- Na3NiRh3S8 in R-3m, no. 166: DFT (r2SCAN) unit-cell volume (hexagonal axes, Z = 3) 832.5 Å³, volume per atom 18.50 Å³
- Sc6IrTeSe in P-62c, no. 190: DFT (PBEsol) unit-cell volume 368.0 Å³, number of formula units Z 2